First-principles data

Q: What does r²SCAN+U give for Mg2FeRuO6 [R3]?
A: The calculated E_g of the non-polar reference phase is 1.05 eV.

Task: estimate the r²SCAN+rVV10 result for Bi4GeS7 [Cm].
Answer: calculated E_g of the non-polar reference phase 0.90 eV